- La2Ni2ON3 [Fmmm, No. 69]: r²SCAN cell volume V 417.7 Å³, number of atoms in the cell 32, volume per atom 13.05 Å³
- LaTiO3Br [C2/m, No. 12]: r²SCAN unit-cell volume (Z = 4) 421.4 Å³
- La2CuGa10 [I4/mmm]: r²SCAN unit cell volume 501.5 Å³, number of formula units Z 2
- HfPt2Cu [I4/mmm]: PET-MAD-S 1.6 (machine-learned potential) unit cell volume 123.4 Å³, number of atoms in the cell 8
- orthorhombic lutetium molybdate: r²SCAN volume of the unit cell (68 atoms) 1356 Å³
- HfSc5Rh4In6 [Amm2, No. 38]: GGA-PBEsol unit cell volume (32 atoms) 614.9 Å³
- MnZnTe2 [R-3m, No. 166]: GGA-PBEsol cell volume (hexagonal axes, Z = 3) 265.4 Å³
- W2RuPt [Pmm2, No. 25]: PET-OMAD-S (machine-learned potential) volume of the unit cell (4 atoms) 59.08 Å³
- Th2Ge [I4/mcm, No. 140]: r²SCAN+SOC conventional cell volume (Z = 4) 335.3 Å³
- ordered Ga0.5Al0.5P [P3m1, No. 156]: GGA-PBEsol volume of the unit cell 243.4 Å³, number of atoms in the cell 12
- Tl2PaNpSe4 [P2/m]: r²SCAN+rVV10 unit cell volume 235.5 Å³, number of formula units Z 1
- Fe2CuGe2 [Pnma, No. 62]: r²SCAN cell volume V 273.0 Å³, number of atoms in the cell 20